Simulation summary

Within r²SCAN with HSE06 band edges, rhombohedral lanthanum aluminate (R3̄c, rhombohedral) is found to have a p-type limit of E_F − E_V of 0.91 eV and an n-type doping limit below the CBM of 0.11 eV.
Ba₂MgC₆O₆N₆ (R3̄, rhombohedral) was studied in r²SCAN with HSE06 band edges, where its p-type limit of E_F − E_V equals 1.83 eV and its n-type doping limit below the CBM equals 1.28 eV.